{"formula": "Si2Te", "sg": "Cmcm", "xc": "r2SCAN+rVV10", "imaginary part of the interband dielectric function at 3 eV": 7.3, "imaginary part of the interband dielectric function at 5 eV": 13}
{"formula": "MgCa2Li4Si2N6", "sg": "C2/m", "case": "calcium monovacancy", "xc": "r2SCAN with HSE06 band edges", "0–0 transition energy for electron capture starting from charge state +2 [eV]": 3.68, "Franck–Condon relaxation energy on electron trapping by the +2 charge state [eV]": 0.81, "average phonon energy for electron capture in charge state +2 [meV]": 91, "lower bound on the Huang–Rhys factor S for electron capture in charge state +2": 8.9, "photoluminescence peak energy for radiative recombination of a conduction-band electron with the defect in charge state +2 [eV]": 2.87}
{"formula": "TcRb2Br2Cl4", "sg": "I4/mmm", "xc": "r2SCAN+rVV10", "electron density-of-states effective mass [mₑ]": 4.2, "CB effective density of states at 300 K [cm⁻³]": 2.2e+20, "ΔE to next CB (same spin) [eV]": 0.02, "effective mass of a hole (m*_h) [mₑ]": 3.0, "m_h* (DOS) [mₑ]": 4.8, "valence-band effective DOS at 300 K [cm⁻³]": 2.6e+20}
{"formula": "Hf-Ti-Bi compound HfTi4Bi4", "sg": "I4/m", "case": "(110)-oriented surface", "xc": "r²SCAN", "adsorption energy of intact NH3 (r²SCAN) [eV]": -1.13}
{"formula": "Fe2Mn3Ge3O12 garnet", "xc": "r2SCAN+U", "electric field gradient V_zz at Mn [×10²¹ V/m²]": -2.57, "manganese electric field gradient (EFG) asymmetry parameter": 0.38, "magnitude of the Mn quadrupole coupling constant [MHz]": 20.5, "highest-frequency Mn NQR line [MHz]": 5.98, "electric field gradient V_zz at Fe [×10²¹ V/m²]": -0.02, "iron electric field gradient (EFG) asymmetry parameter": 0.00}
{"formula": "molybdenum zinc silicide (Mo6ZnSi)", "sg": "Pm-3", "xc": "r²SCAN", "imaginary part of the interband dielectric function at 3 eV": 28, "imaginary part of the interband dielectric function at 5 eV": 14}
{"formula": "Y-Cu-Zn-Al compound YCuZnAl2", "sg": "I4mm", "xc": "HSE06", "remark": "doubtful: it includes the strain energy of another functional's geometry", "E_f [eV/atom]": -0.46}
{"formula": "Sc8Si4TeSe3", "sg": "R-3m", "xc": "GAM", "Voigt–Reuss–Hill shear modulus [GPa]": 39.60, "Hill Young's modulus E_H [GPa]": 99.62, "single-crystal elastic constant C11 [GPa]": 111.6, "single-crystal elastic constant C12 [GPa]": 39.71, "single-crystal elastic constant C13 [GPa]": 49.32, "single-crystal elastic constant C33 [GPa]": 118.6}
{"formula": "strontium gold oxide (SrAuO2)", "sg": "C2/m", "xc": "r²SCAN", "compression modulus [GPa]": 93}
{"formula": "Cu2Ge(PO4)2(OH)2·4H2O", "sg": "P21/c", "xc": "r²SCAN", "constant-volume specific heat (Cv, 298 K) [J/(g K)]": 0.808}
{"formula": "barium silver silicide (BaAg2Si2)", "sg": "P4/nmm", "xc": "r²SCAN", "L*": 75, "color coordinate a*": 5, "color parameter b*": 18, "C*": 19}
{"formula": "Ti5Si3 (10-10) on top of body-centered cubic W (110), lattice match 2", "xc": "r2SCAN+rVV10", "W_sep [J/m2]": 4.85, "shortest interatomic distance across the interface [Å]": 2.47, "work function difference (film minus the substrate) [eV]": -1.28}
{"formula": "calcium ruthenium phosphide (CaRuP)", "sg": "P4/nmm", "case": "(101)-oriented surface, 10.4 Å thick film", "xc": "r²SCAN", "remark": "doubtful: the cells may differ in a second way, such as a distortion that only some of them made, so their differences needn't come from the stated change", "surface energy γ [J/m2]": 1.09}
{"formula": "carbon dioxide", "sg": "R-3c", "case": "(10-11)-oriented surface", "xc": "r²SCAN", "surface energy γ [J/m2]": 0.06}
{"formula": "magnesium manganese vanadium oxide (Mg2MnVO4)", "sg": "I-4m2", "xc": "r2SCAN+U", "magnetic moment per atom [μB/atom]": 0.00}
{"formula": "lithium phosphide (LiP5)", "sg": "Pna21", "case": "hole-type charge carriers", "xc": "HSE06 + spin-orbit coupling", "maximum PF/τ at 300 K [×10¹⁰ W/(m K² s)]": 12, "maximum PF/τ at 600 K [×10¹⁰ W/(m K² s)]": 25, "maximum PF/τ at 900 K [×10¹⁰ W/(m K² s)]": 35}
{"formula": "HZO", "sg": "P21/c", "case": "magnesium at the zirconium position", "xc": "r2SCAN, against HSE06's band edges", "depth of the deepest CTL from the closest band edge [eV]": 0.99}
{"formula": "LaBi2O4At", "sg": "P4/mmm", "xc": "r2SCAN shifted to the HSE06 gap + spin-orbit coupling", "calculated excess of the optical onset over the energy gap [eV]": 0.04, "direct absorption onset at α = 10 μm⁻¹ [eV]": 1.71, "direct-transition absorption coefficient α(589 nm) [per μm]": 8.6, "ideal solar conversion efficiency of a 0.5 micron thick PV cell without phonon-assisted absorption [%]": 17.6}
{"formula": "Rb3LiCu2Cl8", "sg": "C2/m", "xc": "r2SCAN+rVV10", "energy above the convex hull [meV/atom]": 72, "E_coh [eV/atom]": 3.23, "ρ_calc [g/cm3]": 3.01}
{"formula": "beta-silicon nitride", "case": "defect pair of aluminum at the silicon position and oxygen at the nitrogen position", "xc": "r²SCAN", "remark": "the host may rearrange around Al_Si–O_N(-2); the host may rearrange around O_N(-1)", "binding energy of the complex (> 0 is attractive) for Al_Si[-1] + O_N[-1] ⇌ (Al_Si–O_N)[-2] [eV]": -0.23}
{"formula": "β-Ga2O3/β-(Al0.75Ga0.25)2O3 heterostructure, coherently strained to (−201)-oriented β-Al0.5Ga1.5O3", "xc": "a dielectric-dependent hybrid + spin-orbit coupling", "remark": "this method failed a lab check: barrier for holes", "E_v(first layer) - E_v(second layer) [eV]": 0.392}
{"formula": "CdMgSi2P4", "sg": "I-4", "case": "silicon antisite on the magnesium site", "xc": "r2SCAN with HSE06 band edges", "(+2/+1) double donor level above the valence band [eV]": 1.25, "(+2/+1) double donor level below the conduction band [eV]": 0.86, "(+1/0) donor level above the valence band [eV]": 1.63, "(+1/0) donor level below the conduction band [eV]": 0.48}
{"formula": "Mg6IrIn2", "sg": "Immm", "xc": "r²SCAN", "σ_abs/V for a small spherical nanoparticle in water at λ = 400–700 nm [μm²/μm³]": 12, "σ_abs/V for a small spherical nanoparticle in water at λ = 700–1350 nm [μm²/μm³]": 5.6}
{"formula": "praseodymium oxybromide", "sg": "P4/nmm", "case": "oxygen antisite on the bromine site, at the defect's most favorable μ limit", "xc": "r2SCAN+rVV10 with HSE06 band edges", "defect formation energy at mid-gap [eV]": 1.24}